Calculated properties

| crystal | space group | case | method | remark | ΔE_sub [eV] |
|---|---|---|---|---|---|
| A15 V₃Au | Pm3̄n | Lu_Au defect, 1 in 8 | LDA | doubtful: it includes the strain energy of another functional's geometry | 2.08 |
| NiAs-type BaO | - | Ti_Ba defect, 1 in 18 | GGA-PBEsol | - | 1.88 |
| SbTe₅ | P2/m | Sn_Sb defect, 1 in 4 | HSE | - | -0.31 |
| Co₂AlSi₂ | P3̄m1 | Au_Al defect, 1 in 6 | PET-OMAD-S (machine-learned potential) | - | 2.07 |